Sr2ZrGeO6 (Amm2); r²SCAN+rVV10; unit cell volume (Z = 2) 255.6 Å³; volume per atom 12.78 Å³
LiBe4PSe3 (P3m1); DFT (r2SCAN); unit-cell volume 154.9 Å³; number of formula units Z 1
CaLuSeS (R3m); DFT-PBEsol; volume of the conventional unit cell (hexagonal axes, 12 atoms) 258.4 Å³
dilithium carbonate (Cc); r²SCAN0; unit cell volume (Z = 4) 212.6 Å³
PbSnSbBi (R3m); revPBE; cell volume (hexagonal axes, Z = 3) 430.1 Å³
CoSbS (P21/c); r²SCAN+rVV10; unit cell volume 202.0 Å³; number of formula units Z 4
B2 PdHf; DFT-PBE; conventional cell volume 36.94 Å³; number of formula units Z 1
B2 RuZr; DFT-PBE; cell volume V (Z = 1) 34.97 Å³; volume per atom 17.48 Å³
Ta21Se4S3 (Cm); DFT (r2SCAN); unit cell volume 1016 Å³; number of formula units Z 2
Ta3HfC4 (C2/m); DFT (r2SCAN); cell volume V 182.7 Å³; number of atoms in the cell 16
InGa2AlP4 (Amm2); MACE-MPA-0 (machine-learned potential); unit cell volume 357.1 Å³; number of formula units Z 2
Sn4Te4SSe3 (Cm); rVV10; volume of the conventional unit cell 697.8 Å³; number of formula units Z 2; volume per atom 29.08 Å³
Cu4Pt4Mn (I4/mmm); DFT (r2SCAN); unit-cell volume (Z = 2) 243.7 Å³
AlAu2BSe4 (I-4); DFT (r2SCAN); unit-cell volume (16 atoms) 344.4 Å³
Ta3Zr (Fm-3m); hybrid DFT (HSE06); cell volume 306.2 Å³; number of formula units Z 4
zirconium(IV) telluride (P-3m1); r²SCAN+rVV10; unit cell volume 93.08 Å³; number of atoms in the cell 3; volume per atom 31.03 Å³
sulvanite copper niobium sulfide; DFT (r2SCAN); unit-cell volume 165.0 Å³; number of formula units Z 1; volume per atom 20.63 Å³
Cu4PdTa (F-43m); TM; unit cell volume (Z = 4) 304.7 Å³; volume per atom 12.70 Å³
antifluorite dirubidium oxide; r²SCAN+rVV10; unit cell volume 299.6 Å³; number of formula units Z 4
PbCdUO6 (Cmmm); HSEsol; unit-cell volume (Z = 4) 498.2 Å³
MoMgBaO5 (P2_12_12_1); DFT (r2SCAN); unit cell volume (32 atoms) 487.4 Å³
Ag2Au (Immm); DFT (r2SCAN); unit cell volume 104.2 Å³; number of atoms in the cell 6; volume per atom 17.37 Å³
In8TcP7F48 (P1); DFT (r2SCAN); unit cell volume 974.1 Å³; number of atoms in the cell 64
AlZn2Ti (P4/mmm); DFT (r2SCAN); volume of the unit cell (4 atoms) 59.00 Å³